{"formula": "rhombohedral Cd3SSe3Sn", "sg": "#160", "xc": "PBEsol", "cell volume (hexagonal axes, 24 atoms) [Å³]": 540.4}
{"formula": "monoclinic AlInN2", "sg": "#8", "xc": "PBEsol", "cell volume [Å³]": 204.8, "number of formula units Z": 4}
{"formula": "Lu5Zr2TiN8", "sg": "C2/m", "xc": "PBEsol", "cell volume (32 atoms) [Å³]": 387.2}
{"formula": "rhombohedral In2Mg3Se6", "sg": "#146", "xc": "r²SCAN+rVV10", "cell volume (hexagonal axes) [Å³]": 913.1, "number of formula units Z": 3}
{"formula": "cubic InNiPtSc", "sg": "#216", "xc": "r²SCAN", "cell volume (16 atoms) [Å³]": 262.7}
{"formula": "tetragonal Co2Cu3Ni3", "sg": "#99", "xc": "SevenNet-0 (machine-learned potential)", "cell volume [Å³]": 89.24, "number of atoms in the cell": 8, "volume per atom [Å³]": 11.16}
{"formula": "orthorhombic AgAlNa2P2", "sg": "#72", "xc": "r²SCAN", "cell volume (Z = 4) [Å³]": 470.4, "volume per atom [Å³]": 19.60}
{"formula": "triclinic Br2Cl6MoTl3", "sg": "#2", "xc": "r²SCAN+U+rVV10", "cell volume (Z = 1) [Å³]": 332.8, "volume per atom [Å³]": 27.73}